Computed values

formula  symmetry  case  method  remark  result
In₅Ga₂P₃As₄  Cm  neutral As vacancy defect (Vac_{As}) (site 2 of 4), 42-site supercell  r2SCAN meta-GGA  doubtful: the moment doesn't fit the electron count, so bands are partly filled on this k-mesh  net magnetic moment of the simulation cell (spin only) 0.556 μB; largest single-site spin moment (m_max) 0.056 μB
NaYMgWO₆  P2₁  -  r2SCAN meta-GGA  -  index of refraction (polarization at polar angle 4° from z, azimuth 180° from x) 1.945; index of refraction (polarization at polar angle 86° from z, azimuth 0° from x) 1.998; refractive index for light polarized along the b axis 2.009